At the r2SCAN meta-GGA level, WRh6Sb (P4/mmm) shows a volume-specific absorption cross-section σ_abs/V of a small sphere in H₂O (400–700 nm) of 7.1 μm²/μm³ and a volume-specific absorption cross-section σ_abs/V of a small sphere in H₂O (700–1350 nm) of 1.8 μm²/μm³.
According to r2SCAN meta-GGA, BaRuAl3 (Pm-3m) has a volume-specific absorption cross-section σ_abs/V of a small sphere in H₂O (400–700 nm) of 9.3 μm²/μm³ and a volume-specific absorption cross-section σ_abs/V of a small sphere in H₂O (700–1350 nm) of 4.7 μm²/μm³.
According to r2SCAN+rVV10, SrBiSb (Cmcm) has a volume-specific absorption cross-section σ_abs/V of a small sphere in H₂O (400–700 nm) of 24 μm²/μm³ and a volume-specific absorption cross-section σ_abs/V of a small sphere in H₂O (700–1350 nm) of 4.8 μm²/μm³.
At the r2SCAN meta-GGA level, Y2Au3ZnAl4 (P-4m2) shows a volume-specific absorption cross-section σ_abs/V of a small sphere in H₂O (400–700 nm) of 21 μm²/μm³ and a volume-specific absorption cross-section σ_abs/V of a small sphere in H₂O (700–1350 nm) of 6.2 μm²/μm³.
According to r2SCAN meta-GGA, Y6P5S (C2/m) has a volume-specific absorption cross-section σ_abs/V of a small sphere in H₂O (400–700 nm) of 10 μm²/μm³ and a volume-specific absorption cross-section σ_abs/V of a small sphere in H₂O (700–1350 nm) of 8.2 μm²/μm³.
According to r2SCAN meta-GGA, LaNi3Cu9 (C2/m) has a volume-specific absorption cross-section σ_abs/V of a small sphere in H₂O (400–700 nm) of 17 μm²/μm³ and a volume-specific absorption cross-section σ_abs/V of a small sphere in H₂O (700–1350 nm) of 4.7 μm²/μm³.
According to r2SCAN meta-GGA, Zn16Al13 (I-43m) has a volume-specific absorption cross-section σ_abs/V of a small sphere in H₂O (400–700 nm) of 3.1 μm²/μm³ and a volume-specific absorption cross-section σ_abs/V of a small sphere in H₂O (700–1350 nm) of 1.0 μm²/μm³.
According to r2SCAN meta-GGA, Zr8Rh3Cu (P4/mmm) has a volume-specific absorption cross-section σ_abs/V of a small sphere in H₂O (400–700 nm) of 13 μm²/μm³ and a volume-specific absorption cross-section σ_abs/V of a small sphere in H₂O (700–1350 nm) of 4.6 μm²/μm³.
According to r2SCAN meta-GGA, Ta4NbSn (C2/m) has a volume-specific absorption cross-section σ_abs/V of a small sphere in H₂O (400–700 nm) of 11 μm²/μm³ and a volume-specific absorption cross-section σ_abs/V of a small sphere in H₂O (700–1350 nm) of 4.2 μm²/μm³.
At the r2SCAN meta-GGA level, Mg6Rh2Cu (P-3m1) shows a volume-specific absorption cross-section σ_abs/V of a small sphere in H₂O (400–700 nm) of 21 μm²/μm³ and a volume-specific absorption cross-section σ_abs/V of a small sphere in H₂O (700–1350 nm) of 6.2 μm²/μm³.
At the r2SCAN meta-GGA level, SrMg3Ga2 (C2/m) shows a volume-specific absorption cross-section σ_abs/V of a small sphere in H₂O (400–700 nm) of 14 μm²/μm³ and a volume-specific absorption cross-section σ_abs/V of a small sphere in H₂O (700–1350 nm) of 5.2 μm²/μm³.
According to r2SCAN meta-GGA, Sc3Au2Ga3 (Cmcm) has a volume-specific absorption cross-section σ_abs/V of a small sphere in H₂O (400–700 nm) of 18 μm²/μm³ and a volume-specific absorption cross-section σ_abs/V of a small sphere in H₂O (700–1350 nm) of 6.0 μm²/μm³.
At the r2SCAN meta-GGA level, LaNb4O6 (P4/mmm) shows a volume-specific absorption cross-section σ_abs/V of a small sphere in H₂O (400–700 nm) of 20 μm²/μm³ and a volume-specific absorption cross-section σ_abs/V of a small sphere in H₂O (700–1350 nm) of 7.5 μm²/μm³.
According to r2SCAN+rVV10, BaPt2SnBi (P21/m) has a volume-specific absorption cross-section σ_abs/V of a small sphere in H₂O (400–700 nm) of 23 μm²/μm³ and a volume-specific absorption cross-section σ_abs/V of a small sphere in H₂O (700–1350 nm) of 6.4 μm²/μm³.
At the r2SCAN meta-GGA level, Sc2Pt3Al (R-3m) shows a volume-specific absorption cross-section σ_abs/V of a small sphere in H₂O (400–700 nm) of 15 μm²/μm³ and a volume-specific absorption cross-section σ_abs/V of a small sphere in H₂O (700–1350 nm) of 4.6 μm²/μm³.
At the r2SCAN meta-GGA level, Sc2IrAu (P4/mmm) shows a volume-specific absorption cross-section σ_abs/V of a small sphere in H₂O (400–700 nm) of 23 μm²/μm³ and a volume-specific absorption cross-section σ_abs/V of a small sphere in H₂O (700–1350 nm) of 6.4 μm²/μm³.
According to r2SCAN meta-GGA, TiW (Fd-3m) has a volume-specific absorption cross-section σ_abs/V of a small sphere in H₂O (400–700 nm) of 13 μm²/μm³ and a volume-specific absorption cross-section σ_abs/V of a small sphere in H₂O (700–1350 nm) of 6.0 μm²/μm³.
At the r2SCAN meta-GGA level, AlZr4Se8 (F-43m) shows a volume-specific absorption cross-section σ_abs/V of a small sphere in H₂O (400–700 nm) of 11 μm²/μm³ and a volume-specific absorption cross-section σ_abs/V of a small sphere in H₂O (700–1350 nm) of 6.2 μm²/μm³.
According to r2SCAN meta-GGA, Mg3IrPt2In3 (P-62m) has a volume-specific absorption cross-section σ_abs/V of a small sphere in H₂O (400–700 nm) of 23 μm²/μm³ and a volume-specific absorption cross-section σ_abs/V of a small sphere in H₂O (700–1350 nm) of 4.4 μm²/μm³.
At the r2SCAN+rVV10 level, Ba2AuGaN (P21/m) shows a volume-specific absorption cross-section σ_abs/V of a small sphere in H₂O (400–700 nm) of 20 μm²/μm³ and a volume-specific absorption cross-section σ_abs/V of a small sphere in H₂O (700–1350 nm) of 12 μm²/μm³.
According to r2SCAN meta-GGA, La2RhZn2 (C2/m) has a volume-specific absorption cross-section σ_abs/V of a small sphere in H₂O (400–700 nm) of 19 μm²/μm³ and a volume-specific absorption cross-section σ_abs/V of a small sphere in H₂O (700–1350 nm) of 5.1 μm²/μm³.
According to r2SCAN meta-GGA, Ti5Au2C3 (R-3m) has a volume-specific absorption cross-section σ_abs/V of a small sphere in H₂O (400–700 nm) of 15 μm²/μm³ and a volume-specific absorption cross-section σ_abs/V of a small sphere in H₂O (700–1350 nm) of 5.4 μm²/μm³.
At the r2SCAN meta-GGA level, Zr2Pd2Sn (P4/mbm) shows a volume-specific absorption cross-section σ_abs/V of a small sphere in H₂O (400–700 nm) of 12 μm²/μm³ and a volume-specific absorption cross-section σ_abs/V of a small sphere in H₂O (700–1350 nm) of 3.9 μm²/μm³.
According to r2SCAN meta-GGA, Mg8Au3Bi2 (Cmmm) has a volume-specific absorption cross-section σ_abs/V of a small sphere in H₂O (400–700 nm) of 15 μm²/μm³ and a volume-specific absorption cross-section σ_abs/V of a small sphere in H₂O (700–1350 nm) of 5.4 μm²/μm³.